Computed values

| formula | space group | system | method | remark | result |
|---|---|---|---|---|---|
| YV6Sn2Ge4 | P6/mmm, no. 191 | - | DFT (r2SCAN) | - | field gradient Vzz (Y) -3.44 ×10²¹ V/m²; field gradient's asymmetry (Y) 0.00; field gradient Vzz (V) -6.66 ×10²¹ V/m²; field gradient's asymmetry (V) 0.88; quadrupole coupling size (V) 8.38 MHz; highest NQR line (V) 1.65 MHz |
| Cu2ZnGa2Se5 | Cm, no. 8 | - | DFT-PBEsol | - | shear modulus (Hill average) 29.67 GPa; Young's modulus (Hill average) 77.86 GPa; Poisson's ratio (Hill average) 0.312; longitudinal speed of sound in a polycrystal 4.417 km/s; transverse speed of sound in a polycrystal 2.309 km/s; elastic Debye temperature 275.8 K |
| LaCuFeO4(O2) | P1, no. 1 | - | DFT (r2SCAN) | - | mean spins with what they induce (Fe) 4.91 μB |
| In4Ga3N7 | P31, no. 144 | temperature: 600, bands: hse06, carriers: holes, doping: 19 | strained cells' stresses (r²SCAN) | - | longitudinal modulus, as AMSET was given it 259 GPa |
| BaAgBi | P63/mmc, no. 194 | - | r²SCAN+rVV10 | - | electrons per atom (filled shells, Bi 6p) 4.6; band centre from the Fermi level (filled shells, Bi 6p) -2.25 eV |
| Rh3AuGe4 | Pm | - | DFT (r2SCAN) | - | nearest neighbours (Rh–Ge) 2.39 Å; nearest neighbours (Au–Ge) 2.51 Å |
| P63/mmc Ta2AlC(0001) on I222 Ag2BaSnS4(010) | - | - | r²SCAN+rVV10 | this method failed a lab check: work of separation | work of separation 2.84 J/m² |
| LuAl3C3 | P63/mmc, no. 194 | - | hybrid DFT (HSE06) | - | computed least direct gap 2.00 eV; computed band gap with spin-orbit coupling 0.70 eV |
| Ba2Sr | I4/mmm | - | DFT (r2SCAN) | - | density 3.13 g/cm³ |
| CaMg2As2 | P-3m1 | La on Ca's site, in the growth that favours it most | r²SCAN with HSE06 band edges | - | formation energy with Fermi level at valence band top (charge +1) -1.29 eV; formation energy with Fermi level at valence band top (charge 0) 0.59 eV |
| Ti3Rh4Au | P4/mmm, no. 123 | - | DFT (r2SCAN) | - | unscreened plasma energy of free electrons 3.04 eV; least unscreened plasma energy over polarisations 2.42 eV; lowest plasmon 10.14 eV; sunlight absorbed by an opaque piece 41 %; daylight through a 10 nm film 14 %; width of hyperbolic range 0.00 eV |
| YPd2Ag | Fm-3m, no. 225 | - | DFT (r2SCAN) | - | unscreened plasma energy of free electrons 6.14 eV; lowest plasmon 10.58 eV; plasmonic quality −ε1/ε2 at 633 nm 0.09; sunlight absorbed by an opaque piece 37 %; daylight through a 10 nm film 49 %; mean interband ε2 from 800 to 2500 nm 12 |
| VCoPt | Cmcm, no. 63 | - | DFT (r2SCAN) | - | states at the Fermi level per eV per atom of its element (V 3d) 1.16; states at the Fermi level per eV per atom of its element (Co 3d) 0.89; states at the Fermi level per eV per atom of its element (Pt 5d) 0.36 |
| Sr2LaTe3 | P-3m1, no. 164 | - | r²SCAN+rVV10 | - | quadrupole coupling size (La) 1.10 MHz; highest NQR line (La) 0.235 MHz |
| CaMg14NiO16 | Pmmm, no. 47 | 300 K | r²SCAN+U | - | frequency below which heat is carried in 100 nm grains (50%) 147 cm-1; frequency below which heat is carried in 100 nm grains (90%) 349 cm-1 |
| SrGe7P12 | R-3 | (11-20) surface, ending in half a plane of SrGe over P | DFT (r2SCAN) | - | empty surface states below conduction bottom 0.55 eV; tensile surface stress averaged over directions 0.5 N/m |